Calculated properties

1. samarium zirconium fluoride (SmZrF7) (P21/c): DFT (r2SCAN) Vzz at the Zr nucleus -1.32 ×10²¹ V/m², EFG asymmetry parameter η at the Zr site 0.34, absolute value of eQV_zz/h at the zirconium nucleus 5.63 MHz, highest nuclear quadrupole resonance frequency of zirconium 1.65 MHz
2. Al3Ag2NiZrSc2 (Amm2): DFT (r2SCAN) Vzz at the Ag nucleus -3.80 ×10²¹ V/m², EFG asymmetry parameter η at the Ag site 0.07
3. C14H10ClN3O3S (P-1): r2SCAN+rVV10 Vzz at the S nucleus 20.4 ×10²¹ V/m², EFG asymmetry parameter η at the S site 0.81, absolute value of eQV_zz/h at the sulfur nucleus 34.2 MHz, highest nuclear quadrupole resonance frequency of sulfur 18.9 MHz, Vzz at the Cl nucleus 35.5 ×10²¹ V/m², EFG asymmetry parameter η at the Cl site 0.15
4. intermetallic Mg14ZrNi (P-6m2): DFT (r2SCAN) Vzz at the Zr nucleus 2.83 ×10²¹ V/m², EFG asymmetry parameter η at the Zr site 0.00, absolute value of eQV_zz/h at the zirconium nucleus 12.0 MHz, highest nuclear quadrupole resonance frequency of zirconium 3.61 MHz, Vzz at the Ni nucleus -0.76 ×10²¹ V/m², EFG asymmetry parameter η at the Ni site 0.00
5. C14H14N2O6Sn (C2/c): r2SCAN+rVV10 Vzz at the N nucleus -7.61 ×10²¹ V/m², EFG asymmetry parameter η at the N site 0.23, absolute value of eQV_zz/h at the nitrogen nucleus 3.76 MHz, highest nuclear quadrupole resonance frequency of nitrogen 3.04 MHz, Vzz at the Sn nucleus -48.6 ×10²¹ V/m², EFG asymmetry parameter η at the Sn site 0.08
6. CoMgIO6 (P312): DFT (r2SCAN) Vzz at the O nucleus -13.2 ×10²¹ V/m², EFG asymmetry parameter η at the O site 0.92, absolute value of eQV_zz/h at the oxygen nucleus 8.18 MHz, highest nuclear quadrupole resonance frequency of oxygen 2.19 MHz
7. Cs2CuAmBr6 (Fm-3m): r2SCAN+rVV10 Vzz at the Cs nucleus -0.21 ×10²¹ V/m², EFG asymmetry parameter η at the Cs site 0.00, absolute value of eQV_zz/h at the cesium nucleus 0.017 MHz, highest nuclear quadrupole resonance frequency of cesium 0.004 MHz, Vzz at the Cu nucleus -0.35 ×10²¹ V/m², EFG asymmetry parameter η at the Cu site 0.00
8. intermetallic BaAg2Al5 (Immm): DFT (r2SCAN) Vzz at the Ba nucleus 6.50 ×10²¹ V/m², EFG asymmetry parameter η at the Ba site 0.26, absolute value of eQV_zz/h at the barium nucleus 37.1 MHz, highest nuclear quadrupole resonance frequency of barium 18.8 MHz, Vzz at the Ag nucleus 0.91 ×10²¹ V/m², EFG asymmetry parameter η at the Ag site 0.53
9. intermetallic CoPt2Zn (Cmmm): DFT (r2SCAN) Vzz at the Co nucleus -4.39 ×10²¹ V/m², absolute value of eQV_zz/h at the cobalt nucleus 44.6 MHz, highest nuclear quadrupole resonance frequency of cobalt 9.15 MHz, Vzz at the Zn nucleus -2.44 ×10²¹ V/m², EFG asymmetry parameter η at the Zn site 0.65
10. manganese nickel antimonide (MnNiSb4) (P2/m): DFT (r2SCAN) Vzz at the Mn nucleus 1.83 ×10²¹ V/m², EFG asymmetry parameter η at the Mn site 0.93, absolute value of eQV_zz/h at the manganese nucleus 14.6 MHz, highest nuclear quadrupole resonance frequency of manganese 3.91 MHz, Vzz at the Ni nucleus 0.45 ×10²¹ V/m², EFG asymmetry parameter η at the Ni site 0.68
11. intermetallic NbMoZn4 (F-43m): DFT (r2SCAN) Vzz at the Nb nucleus 0.00 ×10²¹ V/m², Vzz at the Mo nucleus 0.00 ×10²¹ V/m², Vzz at the Zn nucleus 2.83 ×10²¹ V/m², EFG asymmetry parameter η at the Zn site 0.00, absolute value of eQV_zz/h at the zinc nucleus 8.36 MHz, highest nuclear quadrupole resonance frequency of zinc 2.51 MHz
12. calcium cerium thorium nitride (Ca2CeThN4) (P2/m): DFT (r2SCAN) Vzz at the Ce nucleus 12.4 ×10²¹ V/m², EFG asymmetry parameter η at the Ce site 0.10, Vzz at the Th nucleus 32.4 ×10²¹ V/m², EFG asymmetry parameter η at the Th site 0.16, absolute value of eQV_zz/h at the thorium nucleus 2436 MHz, highest nuclear quadrupole resonance frequency of thorium 727 MHz
13. sodium lanthanum copper sulfide (NaLa2CuS4) (Cmcm): r2SCAN+rVV10 Vzz at the Na nucleus 0.29 ×10²¹ V/m², EFG asymmetry parameter η at the Na site 0.55, absolute value of eQV_zz/h at the sodium nucleus 0.724 MHz, highest nuclear quadrupole resonance frequency of sodium 0.380 MHz, Vzz at the La nucleus -1.50 ×10²¹ V/m², EFG asymmetry parameter η at the La site 0.83
14. strontium nickel rhodium germanide (Sr2NiRhGe2) (Ibam): r2SCAN+rVV10 Vzz at the Sr nucleus -3.56 ×10²¹ V/m², EFG asymmetry parameter η at the Sr site 0.22, absolute value of eQV_zz/h at the strontium nucleus 26.2 MHz, highest nuclear quadrupole resonance frequency of strontium 4.36 MHz, Vzz at the Ni nucleus 1.73 ×10²¹ V/m², EFG asymmetry parameter η at the Ni site 0.94
15. CeKGeSe4 (P21): r2SCAN+rVV10 Vzz at the K nucleus 0.87 ×10²¹ V/m², EFG asymmetry parameter η at the K site 0.25, absolute value of eQV_zz/h at the potassium nucleus 1.27 MHz, highest nuclear quadrupole resonance frequency of potassium 0.640 MHz, Vzz at the Ge nucleus -2.08 ×10²¹ V/m², EFG asymmetry parameter η at the Ge site 0.67
16. intermetallic Sc2RhPd (P4/mmm): DFT (r2SCAN) Vzz at the Sc nucleus -0.59 ×10²¹ V/m², EFG asymmetry parameter η at the Sc site 0.00, absolute value of eQV_zz/h at the scandium nucleus 3.13 MHz, highest nuclear quadrupole resonance frequency of scandium 0.670 MHz, Vzz at the Rh nucleus 1.55 ×10²¹ V/m², EFG asymmetry parameter η at the Rh site 0.00
17. bismuth tin selenide (BiSn5Se6) (C2/m): r2SCAN+rVV10 Vzz at the Bi nucleus -23.6 ×10²¹ V/m², EFG asymmetry parameter η at the Bi site 0.48, absolute value of eQV_zz/h at the bismuth nucleus 241 MHz, highest nuclear quadrupole resonance frequency of bismuth 39.3 MHz
18. Hf4GeN2 (Cmcm): DFT (r2SCAN) Vzz at the Ge nucleus -6.48 ×10²¹ V/m², EFG asymmetry parameter η at the Ge site 0.67, absolute value of eQV_zz/h at the germanium nucleus 30.7 MHz, highest nuclear quadrupole resonance frequency of germanium 4.93 MHz, Vzz at the N nucleus -1.72 ×10²¹ V/m², EFG asymmetry parameter η at the N site 0.80
19. rubidium silver chromium oxide (RbAgCrO4) (P31c): DFT (r2SCAN) Vzz at the Cr nucleus -0.126 ×10²¹ V/m², EFG asymmetry parameter η at the Cr site 0.00, absolute value of eQV_zz/h at the chromium nucleus 0.455 MHz, highest nuclear quadrupole resonance frequency of chromium 0.228 MHz
20. intermetallic Mg3Rh2In2 (R-3m): DFT (r2SCAN) Vzz at the Rh nucleus 1.82 ×10²¹ V/m², EFG asymmetry parameter η at the Rh site 0.00, Vzz at the In nucleus 15.0 ×10²¹ V/m², EFG asymmetry parameter η at the In site 0.00, absolute value of eQV_zz/h at the indium nucleus 280 MHz, highest nuclear quadrupole resonance frequency of indium 46.7 MHz
21. CsB3O3F2(OH)2 (P21/c): DFT (r2SCAN) Vzz at the Cs nucleus -1.71 ×10²¹ V/m², EFG asymmetry parameter η at the Cs site 0.15, absolute value of eQV_zz/h at the cesium nucleus 0.142 MHz, highest nuclear quadrupole resonance frequency of cesium 0.030 MHz
22. TiHfCSb (P-3m1): DFT (r2SCAN) Vzz at the Hf nucleus 7.72 ×10²¹ V/m², EFG asymmetry parameter η at the Hf site 0.00, absolute value of eQV_zz/h at the hafnium nucleus 629 MHz, highest nuclear quadrupole resonance frequency of hafnium 135 MHz, Vzz at the Ti nucleus 1.40 ×10²¹ V/m², EFG asymmetry parameter η at the Ti site 0.00
23. La4FeSn (Immm): DFT (r2SCAN) Vzz at the Fe nucleus 2.44 ×10²¹ V/m², EFG asymmetry parameter η at the Fe site 0.71, Vzz at the Sn nucleus -5.12 ×10²¹ V/m², EFG asymmetry parameter η at the Sn site 0.55
24. terbium copper arsenide (TbCuAs2) (P4/nmm): DFT (r2SCAN) Vzz at the Cu nucleus 0.95 ×10²¹ V/m², EFG asymmetry parameter η at the Cu site 0.00, absolute value of eQV_zz/h at the copper nucleus 5.05 MHz, highest nuclear quadrupole resonance frequency of copper 2.53 MHz
25. intermetallic MgIr2In4 (R-3m): DFT (r2SCAN) Vzz at the Mg nucleus -4.43 ×10²¹ V/m², EFG asymmetry parameter η at the Mg site 0.00, absolute value of eQV_zz/h at the magnesium nucleus 21.3 MHz, highest nuclear quadrupole resonance frequency of magnesium 6.39 MHz
26. Mo2TlO2Cl7 (Pmmn): r2SCAN+U+rVV10 Vzz at the Tl nucleus 1.76 ×10²¹ V/m², EFG asymmetry parameter η at the Tl site 0.09, Vzz at the Mo nucleus 4.11 ×10²¹ V/m², EFG asymmetry parameter η at the Mo site 0.47, absolute value of eQV_zz/h at the molybdenum nucleus 2.19 MHz, highest nuclear quadrupole resonance frequency of molybdenum 0.630 MHz
27. lithium manganese hafnium selenide (Li3Mn2HfSe6) (C2/m): DFT (r2SCAN) Vzz at the Mn nucleus -0.24 ×10²¹ V/m², EFG asymmetry parameter η at the Mn site 0.06, absolute value of eQV_zz/h at the manganese nucleus 1.91 MHz, highest nuclear quadrupole resonance frequency of manganese 0.572 MHz, Vzz at the Hf nucleus -1.30 ×10²¹ V/m², EFG asymmetry parameter η at the Hf site 0.53
28. rhodium iridium bromide (RhIrBr6) (C2): r2SCAN+rVV10 Vzz at the Rh nucleus 1.45 ×10²¹ V/m², EFG asymmetry parameter η at the Rh site 0.04
29. intermetallic Pt2ZnAl3 (Pmc21): DFT (r2SCAN) Vzz at the Zn nucleus -3.39 ×10²¹ V/m², EFG asymmetry parameter η at the Zn site 0.62, absolute value of eQV_zz/h at the zinc nucleus 9.99 MHz, highest nuclear quadrupole resonance frequency of zinc 2.81 MHz
30. intermetallic In5Ga4Bi2 (C2/m): DFT (r2SCAN) Vzz at the Bi nucleus 15.8 ×10²¹ V/m², EFG asymmetry parameter η at the Bi site 0.19, absolute value of eQV_zz/h at the bismuth nucleus 161 MHz, highest nuclear quadrupole resonance frequency of bismuth 26.8 MHz
31. Ba7AgB6O18 (P-1): DFT (r2SCAN) Vzz at the Ag nucleus -10.0 ×10²¹ V/m², EFG asymmetry parameter η at the Ag site 0.47
32. potassium mercury tin selenide (K2HgSnSe4) (I-42m): r2SCAN+rVV10 Vzz at the K nucleus 1.58 ×10²¹ V/m², EFG asymmetry parameter η at the K site 0.49, absolute value of eQV_zz/h at the potassium nucleus 2.30 MHz, highest nuclear quadrupole resonance frequency of potassium 1.19 MHz, Vzz at the Sn nucleus -2.43 ×10²¹ V/m², EFG asymmetry parameter η at the Sn site 0.00